{"compound": "pyrochlore La2Hf2O7", "space_group": "Fd-3m", "method": "HSEsol", "remark": "without LO-TO splitting", "highest zone-center phonon [cm-1]": 775, "lab value": "highest zone-centre phonon 755 cm⁻¹ (pyrochlore, powder, highest Raman-active mode, F2g, Raman spectroscopy)"}
{"compound": "SrZr2F11", "space_group": "Ibam", "method": "DFT-r2SCAN", "remark": "has imaginary modes; without LO-TO splitting", "highest zone-center phonon [cm-1]": 598}
{"compound": "tetragonal HfTi2Ag3", "space_group": "P4/mmm", "system": "with the lattice vectors of HfTi2Zn3", "method": "PET-OMat-S (machine-learned potential)", "remark": "without LO-TO splitting", "highest zone-center phonon [cm-1]": 230}
{"compound": "V2GaC", "space_group": "R3m", "method": "DFT-HSE06", "remark": "without LO-TO splitting", "highest zone-center phonon [cm-1]": 708}